InGaRhS4 [Imma]
functional: r2SCAN meta-GGA
E_form: -0.7 eV per atom